Computed values

As measured, CrCl2 (Pnnm) has an ordered moment of 3.86 μB (distorted rutile, for Cr). At the B3LYP level, CrCl<sub>2</sub> (chromium chloride) (space group Pnnm) shows a site-resolved spin magnetic moment of Cr of 3.44 μ_B.